[GGA-PBEsol] trigonal WCrN2 (tungsten chromium nitride) (P-3m1, trigonal) (remark: doubtful): volume of the unit cell = 35.97 Å³, number of formula units Z = 1
[r2SCAN+SOC] tetragonal Cd2SiS4 (I-42m, tetragonal): volume of the unit cell (Z = 2) = 346.6 Å³
[r2SCAN meta-GGA] orthorhombic Na-Ti-Hg compound NaTiHg (Pbcm, orthorhombic): volume of the unit cell (Z = 20) = 1348 Å³
[SevenNet-l3i5 (machine-learned potential)] tetragonal Ba2TmCu3O6 (barium thulium copper oxide) (P4/mmm, tetragonal): volume of the unit cell = 181.4 Å³, number of atoms in the cell = 12
[r2SCAN meta-GGA] cubic ZrS2 (zirconium sulfide) (Fd-3m, cubic): volume of the unit cell = 1146 Å³, number of formula units Z = 16
[PET-MAD-S 1.6 (machine-learned potential)] monoclinic Sr2GeS4 (P2_1/m, monoclinic): volume of the unit cell = 354.1 Å³, number of atoms in the cell = 14
[r2SCAN+rVV10] trigonal Mn2HfSe6 (manganese hafnium selenide) (P-3m1, trigonal): volume of the unit cell (Z = 1) = 202.0 Å³
[optPBE-vdW] orthorhombic Mo2AsP (Pmc2_1, orthorhombic): volume of the unit cell = 127.0 Å³, number of formula units Z = 2
[GGA-PBE] hexagonal WP (tungsten phosphide) (P-6m2, hexagonal): volume of the unit cell (2 atoms) = 29.31 Å³
[GGA-PBEsol] orthorhombic ordered Hg0.5Zn0.5S (Pmn2_1, orthorhombic): volume of the unit cell (8 atoms) = 176.0 Å³
[r2SCAN meta-GGA] tetragonal Hf-Zr-Pt compound HfZr2Pt9 (P4/mmm, tetragonal): volume of the unit cell (12 atoms) = 194.5 Å³
[r2SCAN+SOC] WTa5C6 (C222): volume of the unit cell (24 atoms) = 329.1 Å³